DFT results

## monoclinic CuAl(11-2) on a rhombohedral RbLaS2(10-14) substrate
r2SCAN+rVV10 results
remark: this method failed a lab check: work of separation
work of separation: 0.914 J/m²

## B2 NdHg(111) on an α-Ta(111) substrate, fit 2
r2SCAN+rVV10 results
work of separation: 2.92 J/m²
shortest distance across: 2.92 Å
contact potential: -1.28 eV

## cubic HfO2(110) on a cubic ScNiBi(110) substrate
r2SCAN+rVV10 results
work of separation: 1.80 J/m²
shortest distance across: 2.06 Å
interface dipole: -1.52 eV

## Pa-3 PtP2(110) on I-42d ZnSiAs2(110), fit 2
r2SCAN+rVV10 results
work of separation: 1.74 J/m²
shortest distance across: 2.29 Å
interface dipole: 0.214 eV

## orthorhombic ZrPtGe(101) on an orthorhombic Y3Ge4(001) substrate
r2SCAN+rVV10 results
work of separation: 3.13 J/m²
shortest distance across: 2.60 Å
contact potential: 0.82 eV

## orthorhombic InS(010) on a tetragonal Zn3P2(101) substrate
r2SCAN+rVV10 results
work of separation: 0.66 J/m²
shortest distance across: 2.33 Å

## antifluorite Ir2P(100) on a hexagonal NbN(10-10) substrate
r2SCAN+rVV10 results
work of separation: 3.50 J/m²
shortest distance across: 2.04 Å
contact potential: -0.53 eV

## Fm-3m TaN(100) on Fm-3m NaF(100)
r2SCAN+rVV10 results
remark: this method failed a lab check: work of separation
work of separation: 1.45 J/m²

## CuPd(110) on a CuAl2-structured Mo2B(101) substrate
r2SCAN+rVV10 results
work of separation: 4.18 J/m²
work of adhesion (at most twice the metal's surface energy): 3.90 J/m²
contact angle: 0 degrees
spacing: 1.87 Å

## cubic Cu3Au(100) on a tetragonal AgTcO4(001) substrate
r2SCAN+rVV10 results
remark: this method failed a lab check: work of separation
work of separation: 1.66 J/m²

## cubic AlP(110) on a tetragonal InGaP2(100) [zincblende (110)] substrate, fit 3
r2SCAN+rVV10 results
work of separation: 1.22 J/m²
shortest distance across: 2.23 Å
interface dipole: -0.15 eV

## cubic Fe4N(111) on an orthorhombic Mo2C(010) substrate
r2SCAN+rVV10 results
work of separation: 4.91 J/m²
shortest distance across: 1.96 Å
contact potential: 0.40 eV

## hexagonal Si3N4(0001) on a trigonal SnS2(0001) substrate
r2SCAN+rVV10 results
work of separation: 0.376 J/m²
shortest distance across: 2.51 Å
interface dipole: 0.789 eV

## F-43m GaP(110) on F-43m AlP(110)
r2SCAN+rVV10 results
work of separation: 2.21 J/m²
shortest distance across: 2.36 Å
interface dipole: 0.141 eV

## hexagonal PbI2(0001) [4H polytype] on a cubic FeS2(100) substrate
r2SCAN+rVV10 results
work of separation: 0.289 J/m²
shortest distance across: 3.49 Å
interface dipole: -0.290 eV

## CuPd(110) on an orthorhombic perovskite-structured LaScO3(100) substrate
r2SCAN+rVV10 results
remark: this method failed a lab check: a work of adhesion's change between two substrates
work of separation: 1.38 J/m²
work of adhesion (at most twice the metal's surface energy): 1.38 J/m²
contact angle: 107 degrees